compound & symmetry & system & functional & result \\
\hline
Ca1 Mn1 O12 P3 Ti1 & Cc & T/K = 300 & r2SCAN+U & third- to second-order force ratio F$_{3}$/F$_{2}$ in percent at classical thermal displacements 13 \\
B2 Nb3 & P4/mbm & Au replacing Nb (6-fold site), 1 of 18 replaced & WC & electronic DOS in a window of about ±0.4 eV centered on the Fermi energy 0.385 states/eV per atom \\